Simulation summary

When hexagonal HgGa2Se2 (#187) is calculated with r2SCAN+rVV10, the ρ is 6.29 g cm⁻³ and the E_coh per atom is 2.94 eV per atom.
We ran r2SCAN+rVV10 on monoclinic La6Bi3Sb2Se (#12) and found that its C44 is 60.3 GPa, its C55 is 27.0 GPa, its C66 is 23.3 GPa, its C15 is 17.2 GPa, its C25 is -9.1 GPa and its C35 is -7.7 GPa.
When the I-42d CuGaSe2(110)/F-43m AlP(110) interface is calculated with r2SCAN+rVV10 with HSE06 band edges (remark: this method missed its lab check), the barrier height for electrons going from AlP to CuGaSe2 is -0.24 eV.
When hole-type charge carriers in monoclinic ordered AgAlTe0.5Se1.5 (#5) is calculated with HSE06 + SOC, the S at carrier concentration 1e+18 cm⁻³ and T = 600 K is 653 μV K⁻¹, the S at carrier concentration 1e+19 cm⁻³ and T = 600 K is 456 μV K⁻¹, the S at carrier concentration 1e+20 cm⁻³ and T = 600 K is 275 μV K⁻¹ and the S at carrier concentration 1e+21 cm⁻³ and T = 600 K is 130 μV K⁻¹.
We ran r2SCAN + SOC on hole-type charge carriers in monoclinic CaP2N4 (#9) and found that its max. power factor/τ (T = 300 K) is 15 ×10¹⁰ W/(m K² s), its max. power factor/τ (T = 600 K) is 31 ×10¹⁰ W/(m K² s) and its max. power factor/τ (T = 900 K) is 38 ×10¹⁰ W/(m K² s).
We ran r²SCAN on triclinic Mg2In3Bi (#2) and found that its resistivity × MFP, worst axis is 27.9 ×10⁻¹⁶ Ω m².
We ran r²SCAN on V6MoRu5 (Cmmm) and found that its net magnetization is 0.21 T and its spin polarization at the Fermi level is 65 %.
When orthorhombic CaTiO3 (Pnma) is calculated with derived from perturbation theory for the dielectric response (r2SCAN), the maximum principal refractive index n_max is 2.38 and the largest principal value of Z*(Ti) is 7.00 e.
We ran r2SCAN + SOC on La2ZnO4 (C2/m) and found that its spin-splitting energy ΔE (VB) is 0.00 meV, its valence-band spin-splitting coefficient α is 0.00 eV Å, its conduction-band spin splitting is 0.00 meV and its spin-splitting parameter α of the conduction band is 0.00 eV Å.
We ran TM on triclinic TlGaCl3F3 (#1) and found that its volume is 18.2 Å^3/atom.
We ran r2SCAN+rVV10 with HSE06 band edges on the P-3m1 MgBr2(0001)/Pmc21 ScAlN2(010) [wurtzite (10-10)] interface and found that its barrier height for holes going from MgBr2 to ScAlN2 is -3.91 eV and its barrier height for electrons going from ScAlN2 to MgBr2 is -2.66 eV.
We ran PET-OMAD-S (machine-learned potential) on Mg2CdZnTe4 (P-4m2) (+2% biaxial strain in the (110) plane) and found that its volume is 32.6 Å^3/atom.
We ran SevenNet-l3i5 (machine-learned potential) on the (001) surface of FeB-type HfSi (#62) (5.2 Å film) and found that its surface energy γ is 2.06 J/m^2.
We ran PET-OMAD-S (machine-learned potential) on rhombohedral MgRh5 (#155) (at 12 GPa) and found that its min. optical phonon freq. at Γ (imag. as negative) is 145.1 cm⁻¹.
We ran r²SCAN on tetragonal La2Al4Si4ON (#123) (remark: doubtful: it relaxed to a cell whose proportions differ from the given one's by over 8%) and found that its enthalpy of formation is -0.56 eV per atom.
We ran PET-MAD-S 1.6 (machine-learned potential) on monoclinic Sc6AsPS4 (#12) and found that its min. optical phonon freq. at Γ (imag. as negative) is 124.1 cm⁻¹.
We ran r2SCAN+U on monoclinic Ba4GdCo3O12 (#8) and found that its distance between the nearest cobalt and oxygen atoms is 1.79 Å, its distance between the nearest gadolinium and oxygen atoms is 2.17 Å and its distance between the nearest barium and oxygen atoms is 2.80 Å.
When the (10-10) surface of rhombohedral MgY4Zn2Al (#166) (4.4 Å film) is calculated with r²SCAN, the average DOS within approximately ±0.2 eV of the Fermi level is 1.091 states/eV per atom.
We ran r2SCAN+rVV10 on orthorhombic Rb2ZnCrS4 (#70) and found that its conduction-band effective mass is 5.80 m_0.
When monoclinic InVTe2O8 (#14) is calculated with r2SCAN+rVV10, the Te 5s orbital occupancy per atom is 1.4, the centre of gravity of the occupied Te 5s states with respect to the top of the valence band is -7.91 eV, the Te 5p orbital occupancy per atom is 1.8, the centre of gravity of the occupied Te 5p states with respect to the top of the valence band is -4.14 eV, the O 2p orbital occupancy per atom is 4.9 and the centre of gravity of the occupied O 2p states with respect to the top of the valence band is -2.47 eV.
We ran GGA-PBEsol on the (100) surface of rock-salt DyP and found that its vacuum work function is 4.18 eV.
We ran r2SCAN+U+rVV10 on triclinic NiCo5O12 (#2) and found that its distance between the nearest cobalt and oxygen atoms is 1.86 Å and its distance between the nearest nickel and oxygen atoms is 1.86 Å.
When Sn2Ge3 (C2) is calculated with LDA, the average DOS within approximately ±0.4 eV of the Fermi level is 0.056 states/eV per atom.
When monoclinic C9H14O5 (#4) is calculated with r2SCAN+rVV10, the compression modulus is 12 GPa.
When MnCo3Al2Ga2 (P4/mmm) (P4/mmm order with 17% unlike pairs) is calculated with TM, the average DOS within approximately ±0.4 eV of the Fermi level is 0.449 states/eV per atom, the DOS spin polarization near E_F is 1.00 % and the largest local magnetic moment (spin contribution) is 2.384 μB.
We ran r²SCAN on hexagonal LaRh3B2 (#191) and found that its La 5d orbital occupancy per atom is 2.1, its DOS-weighted average of E − E_F over occupied La 5d states is -3.23 eV, its La 4f orbital occupancy per atom is 0.3, its DOS-weighted average of E − E_F over occupied La 4f states is -2.30 eV, its Rh 4d orbital occupancy per atom is 8.1 and its DOS-weighted average of E − E_F over occupied Rh 4d states is -3.21 eV.
We ran r2SCAN + SOC on rhombohedral BiScF6 (#148) and found that its spin-splitting energy ΔE (VB) is 0.00 meV, its valence-band spin-splitting coefficient α is 0.00 eV Å, its conduction-band spin splitting is 0.00 meV and its spin-splitting parameter α of the conduction band is 0.00 eV Å.
When tetragonal VF5 (#85) (at 1.5 GPa) is calculated with r2SCAN+D3(BJ), the min. optical phonon freq. at Γ (imag. as negative) is 81.31 cm⁻¹.
When TiIrAl5 (P4/mmm) is calculated with WC, the average DOS within approximately ±0.2 eV of the Fermi level is 0.444 states/eV per atom.
When orthorhombic PbMgSe2 (#59) is calculated with HSE, the calculated minimum direct band gap is 1.965 eV and the median ħω of optical transitions is 4.027 eV.
When orthorhombic YCoAl2 (#63) is calculated with r²SCAN, the compression modulus is 95 GPa.
When monoclinic Y3BiS6 (#11) is calculated with r2SCAN shifted to the HSE06 gap + SOC, the refractive index at 589 nm in a direction 45° from the a axis is 3.11, the n at 589 nm along the indicatrix axis 26° from the crystallographic c axis is 3.26 and the real part of the refractive index for E ∥ b at 589 nm is 3.29.